Calculations on SrCaNiGa in #160 with r2SCAN+rVV10 yield an energy above the ground-state hull of 62 meV atom⁻¹, an energy of cohesion of 3.31 eV per atom, a DOS at the Fermi level of 0.85 per eV per atom, a band-structure Sommerfeld coefficient γ_band of 8.00 mJ/(mol K²) and a volumetric mass density of 3.66 g/cc.
With r2SCAN meta-GGA, we obtain for Zr2AuAl in #139 an energy above the ground-state hull of 80 meV atom⁻¹, an energy of cohesion of 5.11 eV per atom, a DOS at the Fermi level of 0.90 per eV per atom, a band-structure Sommerfeld coefficient γ_band of 8.52 mJ/(mol K²), a volumetric mass density of 8.77 g/cc and an energy of formation including the spin-orbit interaction of -0.533 eV per atom.
With r2SCAN meta-GGA, we obtain for La8CoNiRh2 in #65 an energy above the ground-state hull of 66 meV atom⁻¹, an energy of cohesion of 4.63 eV per atom, a DOS at the Fermi level of 0.82 per eV per atom, a band-structure Sommerfeld coefficient γ_band of 23.3 mJ/(mol K²) and a volumetric mass density of 6.12 g/cc.
With r2SCAN meta-GGA, we obtain for Sr3AgIn3 in #12 an energy above the ground-state hull of 37 meV atom⁻¹, an energy of cohesion of 2.69 eV per atom, a DOS at the Fermi level of 0.63 per eV per atom, a band-structure Sommerfeld coefficient γ_band of 10.29 mJ/(mol K²) and a volumetric mass density of 5.26 g/cc.
Calculations on Cu8Zn7Mo12O48 in #1 with r2SCAN+U yield an energy above the ground-state hull of 16 meV atom⁻¹, a DOS at the Fermi level of 0.09 per eV per atom, a band-structure Sommerfeld coefficient γ_band of 16.5 mJ/(mol K²) and a volumetric mass density of 5.00 g/cc.
Calculations on a-S79As15Ge6 with r2SCAN+rVV10 (remark: a learned potential made the glass) yield a S_vib at T = 300 K of 3.93 k_B per atom and a ZPE of 41.2 meV atom⁻¹.
Calculations on Sc3NiZn2 in P-3m1 (on the lattice of Sc3PtZn2) with PBEsol+DMFT yield a linear specific heat coefficient γ of 10.830 mJ/(mol K²).
With PBEsol+DMFT, we obtain for NbPt3Se6Te2 in #156 a linear specific heat coefficient γ of 17.76 mJ/(mol K²).
Calculations on Ti5Ga4 in #193 with r2SCAN meta-GGA yield an energy above the ground-state hull of 18 meV atom⁻¹, an energy of cohesion of 4.36 eV per atom, a DOS at the Fermi level of 0.84 per eV per atom, a band-structure Sommerfeld coefficient γ_band of 17.73 mJ/(mol K²) and a volumetric mass density of 5.98 g/cc.
Calculations on ZrAg9 in #12 with r2SCAN meta-GGA yield an energy above the ground-state hull of 33 meV atom⁻¹, an energy of cohesion of 3.14 eV per atom, a DOS at the Fermi level of 0.39 per eV per atom, a band-structure Sommerfeld coefficient γ_band of 9.2 mJ/(mol K²) and a volumetric mass density of 9.96 g/cc.
With r2SCAN meta-GGA, we obtain for Ti2CoIr9 in P4/mmm an energy above the ground-state hull of 27 meV atom⁻¹, an energy of cohesion of 7.02 eV per atom, a DOS at the Fermi level of 0.66 per eV per atom, a band-structure Sommerfeld coefficient γ_band of 18.7 mJ/(mol K²), a volumetric mass density of 18.56 g/cc and an energy of formation including the spin-orbit interaction of -0.503 eV per atom.
With r2SCAN meta-GGA, we obtain for SrPt3 in #166 an energy above the ground-state hull of 0.0 meV atom⁻¹, an energy of cohesion of 5.49 eV per atom, a DOS at the Fermi level of 0.54 per eV per atom, a band-structure Sommerfeld coefficient γ_band of 5.08 mJ/(mol K²), a volumetric mass density of 14.49 g/cc and an energy of formation including the spin-orbit interaction of -0.749 eV per atom.
With r2SCAN meta-GGA, we obtain for V2NiRh5 in #139 an energy above the ground-state hull of 26 meV atom⁻¹, an energy of cohesion of 5.51 eV per atom, a DOS at the Fermi level of 0.59 per eV per atom, a band-structure Sommerfeld coefficient γ_band of 11.12 mJ/(mol K²) and a volumetric mass density of 10.7 g/cc.
With r2SCAN meta-GGA, we obtain for Sc5Mg2Ir2Pd in #127 an energy above the ground-state hull of 87 meV atom⁻¹, an energy of cohesion of 4.82 eV per atom, a DOS at the Fermi level of 0.97 per eV per atom, a band-structure Sommerfeld coefficient γ_band of 22.8 mJ/(mol K²), a volumetric mass density of 6.13 g/cc and an energy of formation including the spin-orbit interaction of -0.617 eV per atom.
With r2SCAN+U, we obtain for Mn2O3F in #38 an energy above the ground-state hull of 46 meV atom⁻¹, a DOS at the Fermi level of 0.10 per eV per atom, a band-structure Sommerfeld coefficient γ_band of 1.44 mJ/(mol K²) and a volumetric mass density of 4.89 g/cc.
Calculations on NbPt3 in #221 with PBEsol+DMFT yield a linear specific heat coefficient γ of 17.304 mJ/(mol K²).